Computed values

Formula  Symmetry  Case  Method  Remark  Result
AsFeNb  No. 62  (101) surface plane, NbAs-terminated, with Nb beneath  r²SCAN  -  surface formation energy 1.70 J/m^2
Ca$_4$O$_6$Si  No. 167  -  r²SCAN  -  lattice thermal conductivity κ$_a$ at room temperature from r2SCAN BTE calculations 5.53 W/m-K; lattice thermal cond. κ$_{latt}$ ∥ b (T = 300 K, r2SCAN, Boltzmann eq.) 5.53 W/m-K; c-axis lattice thermal conductivity at room temperature from the Boltzmann transport equation with r2SCAN 7.52 W/m-K; cutoff MFP giving half of the total lattice thermal conductivity at room temperature by the BTE with the r2SCAN meta-GGA 21.2 nm; isotopically pure average lattice thermal conductivity at room temperature (r2SCAN, BTE) 6.24 W/m-K; four-phonon (4ph) share of scattering among the phonons responsible for heat transport at room temperature from the Peierls–Boltzmann equation in r2SCAN 5.5 %
FeGe$_2$LaRh  No. 119  -  r²SCAN  -  bulk modulus B 111 GPa
C$_3$V$_4$  No. 166  -  r²SCAN  -  bulk modulus B 273 GPa
CN$_2$O$_2$Sm$_2$  No. 164  free carriers (electrons)  r2SCAN + SOC  -  300 K Seebeck coefficient when doped to 1e+18 carriers per cubic centimeter -536 μV K⁻¹; 300 K Seebeck coefficient when doped to 1e+19 carriers per cubic centimeter -344 μV K⁻¹; 300 K Seebeck coefficient when doped to 1e+20 carriers per cubic centimeter -191 μV K⁻¹; 300 K Seebeck coefficient when doped to 1e+21 carriers per cubic centimeter -73 μV K⁻¹
Ac$_4$O$_4$Se$_4$Ti  No. 12  -  HSE  -  calculated VBM–CBM gap 1.56 eV
K3PbMn2F9  P-3m1  -  r2SCAN+U  -  volume 16.9 Å^3/atom
BaIn$_2$P$_2$  No. 11  -  r2SCAN+rVV10  -  degree of elongation of the equilibrium particle shape 1.08; particle flatness (Wulff model) 1.04; percentage of total facet area from the dominant form in the equilibrium morphology 59 %; mean surface energy of the equilibrium morphology 0.61 J/m^2; energy of formation for a particle 5 nanometres in size -0.622 eV/atom; particle sphericity from the Wulff construction 0.832
LiO$_3$Ru  No. 12  -  r²SCAN  -  D$_{calc}$ 4.70 g cm⁻³; formation energy ΔE$_{cp}$ relative to the most competing phases 21 meV atom⁻¹; cohesive energy per atom 4.74 eV/atom
Ni3Sb2Te2  C2/m  -  r²SCAN  metallic, and in good metals electrons carry most of the heat  B/G ratio 2.07; P-wave velocity V$_P$ 4.27 km/s; transverse speed of sound 2.32 km/s; average acoustic velocity 2.58 km/s; θ$_{Debye}$ 285 K; minimum lattice thermal conductivity κ$_{min}$ 0.68 W/m-K
AsBaCu  No. 109  (110) surface plane, 9.4 Å film  HSE  -  E$_{vac}$ − E$_{CBM}$ 2.57 eV
Br$_5$GaU  No. 15  -  r2SCAN+U  -  energy above the convex hull 148 meV atom⁻¹; D$_{calc}$ 4.34 g cm⁻³
Al$_2$InN$_5$Sc$_2$  No. 12  -  GGA-PBEsol  -  bulk modulus B 209 GPa
SbSc$_2$Se  No. 62  -  r²SCAN  -  volume 23.4 Å^3/atom
I$_2$ORb$_6$S  No. 225  -  r2SCAN+rVV10  -  energy spacing of the two uppermost valence bands 0.00 eV
Br$_3$MnNa  No. 40  -  r2SCAN+U+rVV10  -  energy above the convex hull 75 meV atom⁻¹; D$_{calc}$ 3.33 g cm⁻³